PBEsol+DMFT run on MoAu5 [P2/m, No. 10], (001) plane strained biaxially by +1.6% finished: largest lasting moment of a d shell in the paramagnet = 2.019 μB, largest instantaneous moment of a d shell = 2.653 μB
PBEsol+DMFT run on Ni2Al [I4/mmm, No. 139], cell parameters taken from Pt2Al finished: largest lasting moment of a d shell in the paramagnet = 0.155 μB, largest instantaneous moment of a d shell = 1.016 μB, mass enhancement of the quasiparticles = 1.785
PBEsol+DMFT run on Cu5O8 [F-43m] finished: largest lasting moment of a d shell in the paramagnet = 0.374 μB, largest instantaneous moment of a d shell = 1.013 μB, mass enhancement of the quasiparticles = 1.641
PBEsol+DMFT run on MgIn2VO6 [R3, No. 146], neutral Mg_In center (site 2 of 2), supercell of 40 atoms finished: largest lasting moment of a d shell in the paramagnet = 0.996 μB, largest instantaneous moment of a d shell = 1.556 μB